Compound & Space group & Theory & Result \\
\hline
NaLi2(CO3)2 & P-1 & DFT-HSE06 & calculated band gap in one spin channel 8.05 eV \\
CuScHfS$_{4}$ & Imma & HSE06 + spin-orbit coupling & intrinsic electrical conductivity divided by the relaxation time at 600 K 0.00066 ×10¹⁸ per Ω m s; intrinsic electrical conductivity divided by the relaxation time at 900 K 0.023 ×10¹⁸ per Ω m s \\